DFT results

At the r2SCAN+U level, chromium(III) metaphosphate (P2₁/c, monoclinic) (300 K) shows a 3rd-order/2nd-order force ratio in percent for thermal displacements with classical statistics of 13, a percent of heat-carrying phonon scattering due to four-phonon processes of 34 and a percentage of κ_lat carried by phonon coherences of 23.

At the HSE06 level, CsRb₃Tl₂Br₆ (C2/m, monoclinic) shows a computed smallest valence-to-conduction band separation at the same k-point of 4.55 eV, a computed Eg^SOC of 4.29 eV and a computed minimum direct band gap with spin-orbit coupling of 4.29 eV.

At the mBEEF level, ZnTaNi₂ (P4/mmm, tetragonal) shows a formation energy from the elements of -0.23 eV atom⁻¹.

At the r2SCAN+rVV10 level, molybdenum(IV) telluride (0001) (P-6m2, hexagonal) (top layer Te, then Mo, Te, Te, Mo, Te and Te) shows a shift of the outer Te atoms toward the vacuum, relative to the slab midplane of 0.01 Å.